{"formula": "La2SeSF2", "sg": "P4mm", "xc": "DFT-r2SCAN", "mean phonon frequency (La) [cm-1]": 119, "mean phonon frequency (Se) [cm-1]": 147, "mean phonon frequency (S) [cm-1]": 207, "mean phonon frequency (F) [cm-1]": 241}
{"formula": "Na2Mn2USe6", "sg": "C2/m", "xc": "r2SCAN+rVV10", "sizes of spin moments (with spin-orbit coupling, Mn) [μB]": 4.12, "sizes of spin moments (with spin-orbit coupling, U) [μB]": 1.44, "net spin moment (with spin-orbit coupling) [μB per formula unit]": 9.94}
{"formula": "MgVF6", "sg": "P-1", "xc": "r2SCAN+U", "net magnetic moment [μB/atom]": 0.1}
{"formula": "amorphous HfO2-Al2O3-SiO2 (molar ratio 55.8:16.3:27.9)", "xc": "r2SCAN+rVV10", "remark": "a learned potential made the glass; this method failed its lab check; its conductivities tend to be low", "Allen-Feldman thermal conductivity (600 K) [W/(m K)]": 0.931}
{"formula": "Ta6FeAl2", "sg": "P-62m", "xc": "DFT-PBEsol", "formation energy [eV/atom]": -0.2}
{"formula": "Hf4PdGa", "sg": "I422", "xc": "DFT-r2SCAN", "states at the Fermi level [per eV per atom]": 0.84}
{"formula": "Ca4Ta2O9", "sg": "P21/c", "case": "Li on Ca's site, site 4e at 0.38 0.02 0.07", "xc": "r2SCAN with HSE06 band edges", "remark": "further charges may be stable", "zero phonon line (electron capture at charge 0) [eV]": 4.32, "relaxation energy (electron capture at charge 0) [eV]": 1.52, "mean phonon energy (electron capture at charge 0) [meV]": 55, "lower bound on the Huang Rhys factor (electron capture at charge 0)": 27.9, "classical barrier to nonradiative capture (electron capture at charge 0) [eV]": 1.29, "emission peak if radiative (electron capture at charge 0) [eV]": 2.80}
{"formula": "Li2PtCu", "sg": "Fm-3m", "xc": "DFT-r2SCAN", "density [g/cm³]": 9.28, "energy above competing phases [meV/atom]": 120, "cohesive energy [eV/atom]": 3.48, "states at Fermi level [per eV per atom]": 0.23}
{"formula": "Y2Zr2N3", "sg": "C2/m", "case": "(101) surface", "xc": "DFT-r2SCAN", "work function [eV]": 2.3}
{"formula": "GaS", "sg": "P63/mmc", "xc": "r2SCAN+rVV10", "formation energy [eV/atom]": -0.5, "measured": "GaS (hexagonal, P63/mmc): formation enthalpy = -209.2 kJ/mol (298 K)"}
{"formula": "BaS2", "sg": "Immm", "case": "(010) biaxial strain, ε = +3.6%", "xc": "DFT-r2SCAN", "lowest optical phonon at the zone centre (negative if imaginary) [cm⁻¹]": 98.89}
{"formula": "Zn2S3", "sg": "P21", "xc": "r2SCAN+rVV10", "density [g/cm³]": 3.67, "energy above competing phases [meV/atom]": 26, "cohesive energy [eV/atom]": 3.27}
{"formula": "HfTiSn", "sg": "P63/mmc", "xc": "DFT-r2SCAN", "mean interband ε2 from 800 to 2500 nm": 46}
{"formula": "Ta2V", "sg": "Cmcm", "xc": "DFT-r2SCAN", "electrons per atom (filled shells, Ta 5d)": 4.0, "band centre from the Fermi level (filled shells, Ta 5d) [eV]": -1.77, "electrons per atom (filled shells, V 3d)": 3.9, "band centre from the Fermi level (filled shells, V 3d) [eV]": -1.36}
{"formula": "CsDyZnSe3", "sg": "Cmcm", "case": "(011) facet, terminated by Zn over Se, Se, Se and Cs, from the bulk band edges", "xc": "DFT-HSE06", "remark": "4f levels left out", "surface ionization energy [eV]": 5.6}
{"formula": "Sr3SnO(100) on CsF(100), coincidence cell 2", "xc": "r2SCAN+rVV10", "remark": "this method failed a lab check: work of separation", "work of separation [J/m²]": 0.427}
{"formula": "Nb4Rh3Ir", "sg": "Pmmm", "case": "193Ir Mössbauer effect", "xc": "DFT-r2SCAN", "isomer shift against Ir metal (Ir) [mm/s]": 1.29}
{"formula": "HfNb2O7", "sg": "Pa-3", "xc": "DFT-r2SCAN", "density [g/cm³]": 4.069, "mean distance to the nearest neighbour [Å]": 1.856, "lattice constant a [Å]": 9.195, "mean distance from the Nb site to its 4 nearest neighbours [Å]": 1.843}
{"formula": "IrGe4", "sg": "Ccce", "xc": "DFT-r2SCAN", "permittivity at 633 nm (ε1)": 7.7, "permittivity at 633 nm (ε2)": 23}
{"formula": "FeRh3Al4", "sg": "P4/mmm", "xc": "DFT-r2SCAN", "magnetisation [T]": 0.059, "spin polarisation at Fermi level [%]": -2}
{"formula": "α-Al2O3", "sg": "R-3c", "case": "electrons", "xc": "HSE06 with spin–orbit coupling", "Seebeck coefficient at 300 K (doping 1e+18 per cm³) [μV/K]": -372, "Seebeck coefficient at 300 K (doping 1e+19 per cm³) [μV/K]": -184, "Seebeck coefficient at 300 K (doping 1e+20 per cm³) [μV/K]": -54}
{"formula": "Rb2Er2HfTe6", "sg": "C2/m", "xc": "r2SCAN+rVV10", "formation energy [eV/atom]": -1.4}
{"formula": "Ti5Co", "sg": "P4/mmm", "xc": "PET-OMat-S (machine-learned potential)", "lowest optical phonon at the zone centre (negative if imaginary) [cm⁻¹]": 93.43}
{"formula": "Ba6SbP3", "sg": "P21/m", "xc": "G0W0 with spin-orbit coupling", "calculated band gap [eV]": 1.4}
{"formula": "ZnCN3H6I3", "sg": "P1", "xc": "r2SCAN+rVV10", "field gradient Vzz (Zn) [×10²¹ V/m²]": -2.94, "field gradient's asymmetry (Zn)": 0.94, "quadrupole coupling size (Zn) [MHz]": 8.66, "highest NQR line (Zn) [MHz]": 2.31, "field gradient Vzz (C) [×10²¹ V/m²]": 2.61, "field gradient's asymmetry (C)": 0.01}
{"formula": "rock-salt EuO", "xc": "r2SCAN+D4", "bulk modulus [GPa]": 107, "measured": "bulk modulus = 97 GPa (halite, isothermal)"}
{"formula": "Ti2Si2O7", "sg": "Fdd2", "xc": "r2SCAN+U", "shear modulus [GPa]": 74, "Young's modulus [GPa]": 192}
{"formula": "LaIrZn", "sg": "P-6m2", "xc": "RPA@r2SCAN", "formation energy [eV/atom]": -0.5}
{"formula": "CoMnSc2O6", "sg": "P21/c", "case": "temp. 600 K", "xc": "r2SCAN+U", "lattice thermal conductivity within one 100 nm grain (a) [W/(m K)]": 2.5, "lattice thermal conductivity within one 100 nm grain (b) [W/(m K)]": 2.6, "lattice thermal conductivity within one 100 nm grain (c) [W/(m K)]": 2.2}
{"formula": "Bi2AsSe2", "sg": "C2/m", "case": "P = 4 GPa", "xc": "SCAN+rVV10", "volume [Å³/atom]": 25}
{"formula": "Pd2AuBi2", "sg": "C2/m", "xc": "DFT-r2SCAN", "electrons per atom (filled shells, Pd 4d)": 9.4, "band centre from the Fermi level (filled shells, Pd 4d) [eV]": -3.03, "electrons per atom (filled shells, Au 5d)": 9.7, "band centre from the Fermi level (filled shells, Au 5d) [eV]": -4.29, "electrons per atom (filled shells, Bi 6s)": 1.9, "band centre from the Fermi level (filled shells, Bi 6s) [eV]": -11.01}
{"formula": "marcasite FeTe2", "sg": "Pnnm", "xc": "r2SCAN with spin–orbit coupling", "remark": "The undoped crystal's own electrons and holes change the coefficient by 10 μV/K or more up to 10¹⁹ per cm³ at 600 K and up to 10²⁰ at 900 K, and the second set's often at heavier doping and lower temperature too. Those values hang on the gap, and on giving electrons and holes the same relaxation time. r2SCAN usually makes a gap too narrow", "undoped Seebeck coefficient with scattering by density of states (300 K) [μV/K]": 654, "undoped Seebeck coefficient with scattering by density of states (600 K) [μV/K]": 354, "undoped Seebeck coefficient with scattering by density of states (900 K) [μV/K]": 237}